{"formula": "Ta2Ca2O7", "sg": "Fd-3m", "xc": "r2SCAN+D3(BJ)-ATM", "unit cell volume [Å³]": 1129, "number of formula units Z": 8, "volume per atom [Å³]": 12.83}
{"formula": "AlGa2ScN4", "sg": "Pmm2", "xc": "SevenNet-l3i5 (machine-learned potential)", "unit cell volume [Å³]": 97.61, "number of formula units Z": 1}
{"formula": "PdCoNi2", "sg": "F-43m", "xc": "EAM (force field)", "unit cell volume [Å³]": 196.0, "number of formula units Z": 4}
{"formula": "Si4GeSn3", "sg": "P-43m", "xc": "PET-OMat-S (machine-learned potential)", "unit cell volume [Å³]": 211.1, "number of formula units Z": 1}
{"formula": "VTiTbN4", "sg": "P212121", "xc": "DFT-r2SCAN", "unit cell volume (Z = 4) [Å³]": 359.5}
{"formula": "In2SnBr2I4", "sg": "C2/m", "xc": "DFT-r2SCAN", "unit cell volume [Å³]": 702.2, "number of formula units Z": 2, "volume per atom [Å³]": 39.01}
{"formula": "Au4ScCa3", "sg": "P4/mmm", "xc": "DFT-r2SCAN", "unit cell volume (Z = 1) [Å³]": 179.3}
{"formula": "CoNi5Si3", "sg": "Amm2", "xc": "DFT-r2SCAN", "unit cell volume [Å³]": 191.2, "number of atoms in the cell": 18}
{"formula": "RuBr2F", "sg": "Immm", "xc": "r2SCAN+rVV10", "unit cell volume [Å³]": 173.0, "number of atoms in the cell": 8, "volume per atom [Å³]": 21.63}
{"formula": "Pd2Ge", "sg": "P63/mmc", "xc": "DFT-PBE", "unit cell volume [Å³]": 93.10, "number of formula units Z": 2}
{"formula": "AlGaCo2Ir2Hf2", "sg": "P-4m2", "xc": "MACE-MPA-0 (machine-learned potential)", "unit cell volume [Å³]": 118.8, "number of formula units Z": 1}
{"formula": "MoTaSe4", "sg": "Cm", "xc": "r2SCAN+D3(BJ)", "unit cell volume [Å³]": 508.1, "number of formula units Z": 4}